[a learned potential, on slabs that it relaxed and DFT didn't] KFe10Ge4As (P4/m): weighted surface energy ⟨γ⟩ from the Wulff construction (slabs optimised with an ML potential, not with DFT) = 1.39 J/m2, relative area of the predominant {hkl} family on the equilibrium crystal shape (ECS), from MLIP-optimized slabs without DFT reoptimization = 28 %, flatness of the Wulff polyhedron based on surface slabs relaxed only with a machine-learned force field = 1, elongation of the Wulff construction from slabs optimized with a machine learning interatomic potential but not with DFT = 1.19, sphericity of the equilibrium crystal shape from slabs relaxed with a machine-learning potential rather than DFT = 0.95
[DFT (r2SCAN)] Au8AlSn2 (C2/m, #12): interband part of Im ε(ω) at a photon energy of 0.5 eV = 120, interband part of Im ε(ω) at a photon energy of 0.75 eV = 73, interband part of Im ε(ω) at a photon energy of 1 eV = 47, interband part of Im ε(ω) at a photon energy of 1.25 eV = 34, interband part of Im ε(ω) at a photon energy of 1.5 eV = 25, interband part of Im ε(ω) at a photon energy of 2 eV = 18
[hybrid DFT (HSE06)] Li3ErI6 (C2, #5) (remark: 4f levels left out): calculated energy band gap = 4.20 eV
[RPA@r2SCAN] WNi2 (P6/mmm): formation energy = 0.02 eV/atom
[DFT (r2SCAN)] MgTiPdPt (F-43m, #216): N(E_F) = 0.72 per eV per atom
[r2SCAN+rVV10] ZrSe1.5S1.5 (P2_1/m, #11), configurationally random alloy: average Zr–Se nearest-neighbor distance = 2.77 angstrom, average Zr–S nearest-neighbor distance = 2.70 angstrom, average NN distance d(Se–Se) = 2.34 angstrom, average Se–S nearest-neighbor distance = 2.22 angstrom, average NN distance d(S–S) = 2.07 angstrom
[hybrid DFT (HSE06)] Ti2NbCo6Ni3 (R3m, #160), under biaxial strain of +0.5% in the (11-20) plane: calculated energy band gap = 0.00 eV
[hybrid DFT (HSE06)] BaRhPd2Ga4(11-20) surface (R-3m, #166), 4.2 Å thick layer: calculated energy band gap = 0.00 eV
[r2SCAN+rVV10] Ga2O2NCl5 (P-1, #2): formation energy = -1.13 eV/atom
[DFT (r2SCAN)] CaYSi4 (Immm, #71): V_zz at the Ca nucleus = 0.87 ×10²¹ V/m², EFG asymmetry (Ca) = 0.59, modulus of the calcium nuclear quadrupole coupling e²Qq/h = 0.862 MHz, frequency of the uppermost Ca NQR line = 0.178 MHz, V_zz at the Y nucleus = 3.26 ×10²¹ V/m², EFG asymmetry (Y) = 0.71
[hybrid DFT (HSE06)] Ba7Zr(BO3)6(10-11) surface (R-3, #148), terminated by Ba over 2 O, from the bulk band edges: conduction band minimum below the vacuum level = -0.80 eV
[DFT (r2SCAN)] Bi12SnO20 (I23, #197): ω_LO,max = 634 1/cm